Calculated properties

compound, symmetry, system, expt., functional, remark, result
MgHfPt2Bi2, "I-42d, #122", "(110) surface plane, 4.6 Å thick film", -, HSE, -, surface EA 3.7 eV
La2O2Te, "I4/mmm, #139", "(101) surface plane, La termination above O, from the bulk band edges", -, r²SCAN, -, surface EA 0.4 eV
AgC6F5, "Cmcm, #63", "(110) surface plane, F termination above F, C, CF and C, from the bulk band edges", -, r2SCAN+rVV10, -, surface EA 3.4 eV
thortveitite-type Mn2As2O7, -, "(110) surface plane, 2 O termination above Mn, from the bulk band edges", -, r2SCAN+U, -, surface EA 3.9 eV
chalcopyrite ZnGeSb2, I-42d, "(101) surface, ending in half a plane of Sb over Zn, Sb and Ge, from the bulk band edges", -, r2SCAN+rVV10, -, surface EA 4.0 eV
half-Heusler TaCoSn, F-43m, "(311) surface, ending in Sn over Ta, from the bulk band edges", -, r²SCAN, -, surface EA 3.7 eV
Mg14CdZnO16, "Pmmm, #47", "(001) surface plane, Mg2CdZnO4 termination above Mg4O4, from the bulk band edges", -, r²SCAN, -, surface EA 0.7 eV
NiCrO4, "Cmcm, #63", "(010) surface plane, 2 O termination above Cr, from the bulk band edges", -, HSE, -, surface EA 6.3 eV
ordered Mg0.125Zn0.875O, "Cm, #8", "(021) surface plane, Zn4O4 termination above MgZn3O4, from the bulk band edges", -, r²SCAN, -, surface EA 4.7 eV
CaNiVO(PO4)2, "Pnma, #62", "(100) surface plane, a half-occupied layer of O termination above P, Ca, O, O, a half-occupied layer of O and V, from the bulk band edges", -, r2SCAN+U, -, surface EA 5.6 eV
Sr3MoO6, "P2_1/c, #14", "(001) surface plane, O termination above O and SrMo, from the bulk band edges", -, r²SCAN, -, surface EA 2.8 eV
Cu2MoO4, Fddd, "(111) surface, ending in half a plane of Cu over CuO3, from the bulk band edges", -, r²SCAN, -, surface EA 3.8 eV
ZnSe2O5, "Pbcn, #60", "(110) surface plane, O termination above Zn, from the bulk band edges", -, r²SCAN, -, surface EA 3.4 eV
BaCu2Te2, "Pnma, #62", "(001) surface plane, Ba termination above Te, from the bulk band edges", -, r2SCAN+rVV10, -, surface EA 2.3 eV
La6MoO12, R-3, "(21-31) surface, ending in O over O and 2 O, from the bulk band edges", -, r²SCAN, -, surface EA 3.0 eV
InMnVF6, "P312, #149", "(11-20) surface plane, 8.2 Å thick film", -, HSE, -, surface EA 3.3 eV
MgZn3SSe3, "Cm, #8", "(010) surface plane, 10.0 Å thick film", -, MS1, -, surface EA 3.4 eV
HfTiSnS6, -, "neutral sulfur vacancy defect (Vac_S) (site 1 of 2) in a sheet, cell size N_atoms = 36", -, GGA-PBEsol, -, EA 5.6 eV
Zn2GaO2N, Cmc21, "(110) surface, ending in ZnGaON over ZnGaON, from the bulk band edges", -, r²SCAN, -, surface EA 4.6 eV
Mg3Ga2S6, "R3, #146", "(10-11) surface plane, a half-occupied layer of Ga termination above S, from the bulk band edges", -, HSE, -, surface EA 4.0 eV
rutile MnF2, "P4_2/mnm, #136", "(100) surface plane, F termination above Mn, from the bulk band edges", -, r2SCAN+U, -, surface EA 3.4 eV
Na2GeTeO6, P-31c, "(0001) surface, ending in Na over 3 O, from the bulk band edges", -, HSE, -, surface EA 1.1 eV
Ag2O3, "Fdd2, #43", "(111) surface plane, O termination above AgO, from the bulk band edges", -, r²SCAN, -, surface EA 6.5 eV
ordered PbS0.5Se0.5, -, "sheet, biaxial strain ε∥ = +0.8%", -, GGA-PBEsol, doubtful, EA 3.1 eV
Bi4CoAl7O18, P2, "(001) surface, ending in Bi (out of BiAl) over 2 O, Al (out of BiAl), O, O and Al2O, from the bulk band edges", -, HSE, -, surface EA 2.4 eV
BaScAuSe3, "P2_1/m, #11", "(010) surface plane, 10.2 Å thick film", -, r2SCAN+SOC, -, surface EA 3.8 eV
Sb2Se3, C2/m, "(100) surface, ending in Se over Sb, from the bulk band edges", Sb2Se3 (Pnma): surface electron affinity 4.15 eV, HSE, -, surface EA 4.5 eV
ordered HfS1.6Se0.4, -, sheet, -, GGA-PBEsol, -, EA 5.2 eV
CaCO3, "P-1, #2", "(001) surface plane, O termination above CaC, from the bulk band edges", -, r²SCAN, -, surface EA 1.4 eV
YNb3S6, "P6_3/mcm, #193", "(10-11) surface plane, Nb termination above S, S, Nb, S and Y, from the bulk band edges", -, HSE, -, surface EA 3.1 eV
AgAlO2, P63/mmc, "(21-30) surface, ending in AgO2 over 2 Al, from the bulk band edges", -, r²SCAN, -, surface EA 3.5 eV
ZrS3, P21/m, "(001) surface, ending in 2 S over Zr, from the bulk band edges", -, HSE, -, surface EA 4.6 eV